Simulation summary

Q: What does r2SCAN+rVV10 give for Li substituting for Cu in Rh4CuAl3 (space group Pmmm) (1 in 4)?
A: The substitution energy E_sub is -0.5 eV.

Q: What does rMS-RPBEl give for Zr_Ti in Ti₆Pt₇Al₁₆ (space group Fm-3m) (substitution level 1/6) (remark: doubtful: it includes the strain energy of another functional's geometry)?
A: The substitution energy E_sub is -0.5 eV.

Q: What does PET-MAD-S 1.6 (machine-learned potential) give for Re_Ti in MoSi2-type Ti₂Pd (substitution level 1/18)?
A: The substitution energy E_sub is 0.8 eV.

Task: estimate the PET-OMat-S (machine-learned potential) result for Ag_Ru in NbRu₂Cu (space group P4/mmm) (substitution level 1/16).
Answer: substitution energy E_sub 0.5 eV

Task: estimate the DFT-PBEsol result for Cl substituting for S (next to 3 Cd and 1 Mg) in MgCdSSe (space group Pm) (1 in 8).
Answer: substitution energy E_sub 0.7 eV

Task: estimate the hybrid DFT (HSE06) result for P_Se (site 2 of 4) in Ge₈S₃Se₄Te (space group Cm) (substitution level 1/12) (remark: doubtful: it includes the strain energy of another functional's geometry).
Answer: substitution energy E_sub 0.9 eV

Task: estimate the hybrid DFT (HSE06) result for O_F in NaInTiF₆ (space group P312) (substitution level 1/18).
Answer: substitution energy E_sub 2.5 eV

Q: What does DFT (r2SCAN) give for Ru_Ti in TiAu₄ (space group C2/m) (substitution level 1/6)?
A: The substitution energy E_sub is 2.9 eV.

Task: estimate the hybrid DFT (HSE06) result for Bi_Se in TlAuSe (space group C2/m) (substitution level 1/12) (remark: doubtful: it includes the strain energy of another functional's geometry).
Answer: substitution energy E_sub 1.6 eV

Q: What does DFT (LDA) give for Cl_Se in Cd₄AsSe₂I (space group I-42m) (substitution level 1/8) (remark: doubtful: it includes the strain energy of another functional's geometry)?
A: The substitution energy E_sub is 0.3 eV.

Task: estimate the HSE06+D3(BJ) result for Sc substituting for V in WVS4 (space group P-3m1) (1 in 6).
Answer: substitution energy E_sub 0.0 eV

Q: What does DFT-PBEsol give for Mn_Ni (site 3 of 3) in La₂Ni₃P₄ (space group P-4m2) (substitution level 1/12)?
A: The substitution energy E_sub is 1.1 eV.